Simulation summary

Q: What does r²SCAN+rVV10 give for a-Ge₂₃Sn₁₄Te₃₂Se₃₁ (remark: a learned potential made the glass)?
A: The material density is 5.23 g/cm3.

Task: estimate the r²SCAN+rVV10 result for Bi(IO₃)(SeO₃) [P2₁/c, no. 14].
Answer: D_calc 6.15 g/cm3, energy relative to competing phases -4 meV per atom and E_coh per atom 3.50 eV/atom

Q: What does r²SCAN+rVV10 give for amorphous Si67Li33 oxide (remark: a learned potential made the glass)?
A: The material density is 2.35 g/cm3.

Task: estimate the r²SCAN+U+rVV10 result for FeSb₃O₆ [P2₁/c, no. 14].
Answer: D_calc 5.84 g/cm3 and energy relative to competing phases 24 meV per atom

Q: What does r²SCAN+rVV10 give for Ba2AgN [Cmcm]?
A: The D_calc is 5.98 g/cm3.

Q: What does r2SCAN meta-GGA give for Mn₃Ga₂Al [P4/mmm, no. 123]?
A: The D_calc is 6.50 g/cm3, the energy relative to competing phases is 2 meV per atom, the E_coh per atom is 3.42 eV/atom and the DOS at EF is 0.34 per eV per atom.

Q: What does r2SCAN meta-GGA give for Ta₂VIr₃Rh₃Zn₃ [Imm2, no. 44]?
A: The D_calc is 14.50 g/cm3, the mean distance to the closest neighbouring atom is 2.635 Å, the cell length a is 4.073 Å, the cell length b is 12.20 Å, the lattice parameter c is 6.892 Å and the mean Ta–neighbor distance (12 nearest neighbors) is 2.751 Å.

Task: estimate the r2SCAN meta-GGA result for Mg₂ScV₃N₆ [C2/m, no. 12].
Answer: D_calc 4.84 g/cm3, energy relative to competing phases 41 meV per atom, E_coh per atom 5.54 eV/atom and DOS at EF 0.22 per eV per atom